Computed values

moncheite (platinum ditelluride) (-2.4% biaxial strain in (0001), no Poisson relaxation) was studied in r2SCAN meta-GGA (remark: without LO-TO splitting), where its top optical phonon equals 179 cm-1.
Bi3SbS6 (Cmc21, No. 36) was studied in r²SCAN+rVV10, where its density equals 5.96 g/cm³.
Within r²SCAN+rVV10 with HSE06 band edges, Pnma SrTa2O6(100) on Pnma YScO3(001) is found to have a valence offset (film less substrate) of -0.75 eV and a conduction offset (film less substrate) of -2.25 eV.
CuAuF4 (I4/mcm) was studied in r2SCAN meta-GGA, where its site moments (Cu) equals 0.37 μB and its site moments (Au) equals -0.23 μB.
Within r²SCAN+rVV10, La4Sb2AsS (P2/m, No. 10) is found to have a band centre from the Fermi level (filled shells, Sb 5p) of -2.14 eV, an electrons per atom (filled shells, As 4s) of 1.5, a band centre from the Fermi level (filled shells, As 4s) of -10.47 eV, an electrons per atom (filled shells, As 4p) of 3.8, a band centre from the Fermi level (filled shells, As 4p) of -2.51 eV and an electrons per atom (filled shells, S 3p) of 4.6.
SrPt3Sn2 (P6/mmm, No. 191) was studied in r2SCAN meta-GGA, where its mean Bader charge (Sr) equals 1.47 e, its mean Bader charge (Pt) equals -0.93 e and its mean Bader charge (Sn) equals 0.67 e.
P-type transport in beta-indium monoselenide was studied in PBEsol on HSE06 bands + spin-orbit coupling, where its conductivity mass at 300 K (a) equals 1.5 m_e and its conductivity mass at 300 K (c) equals 0.15 m_e.
Within PET-OMAD-S (machine-learned potential), GeSiC2 (R3m) (+0.5% uniaxial strain along [0001]) is found to have a volume of 11.5 Å³/atom.